First-principles data

crystal	symmetry	system	method	remark	result
Bi1 In1 Sb2 Te6	Imm2	-	HSE06	-	V/N 31.9 Å3/atom
Ba1 Eu1 Nb1 Nd1 O6	P-1	-	HSE06	4f levels left out	calculated energy band gap 1.68 eV
K2Mg(H2P2O7)2·2H2O	P-1	valence-band holes	HSE06 + spin-orbit coupling	The holes are so heavy that they may hop rather than move in bands, which the calculation assumes	S (900 K, doping 1e+18 cm⁻³) 823 μV K⁻¹; S (900 K, doping 1e+19 cm⁻³) 624 μV K⁻¹; S (900 K, doping 1e+20 cm⁻³) 426 μV K⁻¹; S (900 K, doping 1e+21 cm⁻³) 224 μV K⁻¹
melt-quenched amorphous Si0.56Mg0.44O0.654N0.604	-	-	r²SCAN+rVV10	a learned potential made the glass; this method failed its lab check; its conductivities tend to be low	thermal conductivity (Allen-Feldman, 300 K) 1.22 W/(m K); thermal diffusivity D at T = 300 K 0.543 mm²/s
Al4 Ga1 N5	Cc	-	r²SCAN	-	V/N 10.6 Å3/atom
SbSe2	P-3m1	-	rev-vdW-DF2	-	enthalpy of formation -0.16 eV atom⁻¹
Zn12In	I4/mmm	-	r²SCAN	elastically unstable	ρ 7.34 g/cm³
In1.25Lu0.75O3	Ia-3	random alloy	HSE06	-	calculated energy band gap 3.53 eV
Ag1 La2 Pt4 Sb3	P-4m2	-	r²SCAN	-	DOS at the Fermi level (SOC included) 0.38 per eV per atom
Pd3 Sc2 Si1	P6_3/mmc	-	r²SCAN	-	λ at the reflectance dip 520 nm; dip reflectance 50 %
Cl8 Li3 Tl3 V1	R-3m	-	r²SCAN+U+rVV10	-	energy above the ground-state hull 51 meV per atom; ρ 4.50 g/cm³; formation energy per atom including spin-orbit coupling -1.536 eV atom⁻¹
film of Ru(10-10) [P6_3/mmc] on ThIr5(10-10) [P6/mmm]	-	-	r²SCAN+rVV10	-	work of separation per unit area 5.45 J m-2; minimum interfacial distance 2.66 Å; ΔΦ (Ru relative to ThIr5) -0.73 eV
C34H35N3O2	P1	-	r²SCAN+rVV10	-	energy above the ground-state hull 165 meV per atom; atomisation energy per atom 5.00 eV atom⁻¹; ρ 1.32 g/cm³
Ce2C3	I-43d	-	r²SCAN	-	V/N 14.8 Å3/atom
HfZrRh6	P4/mmm	-	GGA-PBEsol	-	lowest optical phonon frequency at Γ (imaginary shown as negative) 109.2 1/cm; ρab (phonon-limited, 300 K) 11.72 μΩ·cm; ρph(300 K) along c 11.48 μΩ·cm; λe-ph 0.346; electron mean free path (EMFP) at 300 K 8.142 nm
Ca2 Pt6 Si1	C2/m	-	r²SCAN	-	V/N 17.6 Å3/atom
AuPSe	Pca21	-	r²SCAN+rVV10	-	valence band DOS mass 1.4 m₀; VB effective density of states at 300 K 4.2e+19 cm^-3; energy spacing of the two uppermost valence bands 0.37 eV
a-Ni68Si27W5	-	-	r²SCAN	a learned potential made the glass; some cells are partly ordered	electrical resistivity at 300 K from the Kubo-Greenwood formula 140 μΩ·cm
Bi2 In1 O6 Sc1	R3	bismuth-site cadmium (Cd_Bi) (site 2 of 2), substituted fraction x = 1/8	r²SCAN	-	calculated max. energy gap near EF 3.383 eV; calculated E_LUMO − E_HOMO 0.000 eV
K6 Mn1 S4	P6_3mc	(10-10) surface, K termination above 2 K, from the bulk band edges	HSE06	-	surface EA 0.25 eV
As1 Co1 Sb1	Pmn2_1	-	HSE06	-	calculated energy band gap 0.00 eV
Ac1 Cs2 F12 Zn3	R-3m	-	r²SCAN	-	net magnetization 0.06 Bohr magnetons per atom
Ga4 Tm1 Zr1	I-4m2	(118) surface	r²SCAN	-	surface energy per unit area 1.10 J m-2
C29H4	P-1	-	r²SCAN	-	ρ 2.04 g/cm³; ΔE vs. competing phases 34 meV per atom; atomisation energy per atom 6.98 eV atom⁻¹
B1 La1 Pt2	P6_222	-	r²SCAN	-	a-axis CTE at 300 K 10.2 ×10⁻⁶ K⁻¹; axial thermal expansivity (1/b)(db/dT) at 300 K 10.2 ×10⁻⁶ K⁻¹; linear thermal expansion coefficient along the c axis at 300 K 8.0 ×10⁻⁶ K⁻¹
Ba4SrAu3	Cc	(102) surface, ending in Ba4SrAu2 over Au	r²SCAN	-	electron work function 2.49 eV
amorphous La2Hf2O7	-	O vacancy, mean over sites	HSE06	this method missed its lab check; a learned potential made the glass	+2 → +1 charge transition level above the valence band top, atoms fixed in the relaxed structure of charge state +2 4.93 eV; vertical transition level (+2 → +1), depth below the conduction band minimum 0.35 eV; +1 → +2 charge transition level above the valence band top, atoms fixed in the relaxed structure of charge state +1 2.46 eV; vertical transition level (+1 → +2), depth below the conduction band minimum 2.88 eV; +1 → 0 charge transition level above the valence band top, atoms fixed in the relaxed structure of charge state +1 4.88 eV; vertical transition level (+1 → 0), depth below the conduction band minimum 0.46 eV
NiAl2O4	Imma	(001) surface	r²SCAN	-	surface ionisation energy 8.17 eV
C1 Eu2 Fe2 Ge2	C2/m	-	r²SCAN	-	V/N 18.1 Å3/atom
monoclinic AlNbO4	C2/m	(001) surface	the study of adsorption in HSE06 (starting from r²SCAN's structures)	-	hybrid-DFT (HSE06) adsorption energy for *H 0.44 eV
Ga2 In3 P5	C2	-	PET-OMat-S+D3(BJ) (machine-learned potential)	-	compression modulus 71 GPa
Ce1 Cl1 F1 I1	R3m	-	r²SCAN+rVV10	-	CB1–CB2 separation within the CBM spin channel 0.00 eV; valence band DOS mass 43 m₀; VB effective density of states at 300 K 7.2e+21 cm^-3; splitting between the top valence band and the next same-spin band 0.00 eV